First-principles data

At the r2SCAN+U+rVV10 level, CsTlCoCl$_4$ (P2$_1$/m) shows a convex hull distance ΔE$_{hull}$ of 13 meV per atom, a ρ of 4.30 g/cm3 and an energy of formation including the spin-orbit interaction of -1.446 eV atom⁻¹.
At the r2SCAN meta-GGA level, an ErCuSn(11$\bar{2}$1) slab (P6$_3$/mmc) (terminated by half a layer of CuSn over Er) shows a vacuum work function of 3.88 eV.
According to r2SCAN+rVV10, ordered KHg$_{0.5}$Zn$_{0.5}$Br$_3$ (R3) has an electron occupation of the 3p subshell per potassium atom of 6.0, a mean energy of the filled potassium 3p states measured from the valence band edge of -11.87 eV, an electron occupation of the 5d subshell per mercury atom of 10, a mean energy of the filled mercury 5d states measured from the valence band edge of -5.47 eV, an electron occupation of the 3d subshell per zinc atom of 10 and a mean energy of the filled zinc 3d states measured from the valence band edge of -5.54 eV.
At the r2SCAN+rVV10 level, K$_2$Nb$_3$Cl$_9$ (C2/m) shows a m$_e$* of 20.00 m_e.
According to r2SCAN + spin-orbit coupling, FeZr$_2$S$_4$ (Cm) has an orbital moment μ$_L$ of Fe for spins parallel to [0.45 −0.02 1] of 0.047 Bohr magnetons and an orbital moment μ$_L$ of Fe for spins parallel to [−0.51 0.15 1] of 0.048 Bohr magnetons.
According to DFT (PBEsol), Ba$_2$AgSbO$_6$ (I4/m) (+2.4% uniaxial strain along [001]) (remark: doubtful: two programs disagree under PBEsol) has a direction-averaged hole mass m$_h$ (harmonic mean) of 3.395 m_e.
According to r2SCAN+rVV10, GdErO$_2$Br$_2$ (P4mm) has a volume of 20.0 Å^3/atom.
According to r2SCAN meta-GGA, TbS2 (P4/nmm) has an elastic constant C$_{11}$ of 172 GPa, an elastic constant C$_{12}$ of 73.1 GPa, an elastic constant C$_{13}$ of 53.3 GPa, an elastic constant C$_{33}$ of 186 GPa, an elastic constant C$_{44}$ of 51.0 GPa and an elastic constant C$_{66}$ of 31.1 GPa.
At the r2SCAN meta-GGA level, FrAgSnCl6 (P312) shows a B$_0$ of 14 GPa.
According to r2SCAN+rVV10, ScPd$_6$Sn$_2$ (P$\bar{6}$2m) has a density of states N(E) averaged over approximately E$_F$ ± 0.2 eV of 0.283 states/eV per atom.
According to r2SCAN with HSE06 band edges, Cr on Zn's site in orthorhombic ZnSiN2 (Pna21) (in the growth that favours it most) (remark: further charges may be stable) has a ΔE$_f$(q = +3) with the Fermi energy at the VBM of -2.05 eV, a ΔE$_f$(q = +2) with the Fermi energy at the VBM of -2.30 eV, a ΔE$_f$(q = +1) with the Fermi energy at the VBM of -1.16 eV, a ΔE$_f$(q = 0) with the Fermi energy at the VBM of 1.41 eV and a ΔE$_f$(q = -1) with the Fermi energy at the VBM of 5.38 eV.
According to r2SCAN meta-GGA, L10 iron palladium has a coefficient of thermal expansion (CTE) in the a direction at 300 K of 26.0 ppm/°C, an axial thermal expansivity (1/b)(db/dT) at 300 K of 26.0 ppm/°C and a lattice thermal expansion coefficient (1/c)(dc/dT) at 300 K of -8.9 ppm/°C.